First-principles data

Compound & Symmetry & Theory & Result \\
\hline
Ca2ScZrBi4 & P2/m & r2SCAN+rVV10 & wavelength of the reflectance dip 480 nm; R at the reflectance dip 33 % \\
monoclinic BiTeSe & C2/m & HSE06 with spin–orbit coupling & electrical conductivity per relaxation time σ/τ of the undoped material at 300 K 0.0025 ×10¹⁸ per Ω m s; electrical conductivity per relaxation time σ/τ of the undoped material at 600 K 0.22 ×10¹⁸ per Ω m s; electrical conductivity per relaxation time σ/τ of the undoped material at 900 K 1.3 ×10¹⁸ per Ω m s \\